DFT results

[r2SCAN+rVV10] C₃H₇NO₅ (P2₁/c): nearest neighbours (H–O) = 0.98 Å, nearest neighbours (H–N) = 1.03 Å, nearest neighbours (C–H) = 1.10 Å, nearest neighbours (C–O) = 1.22 Å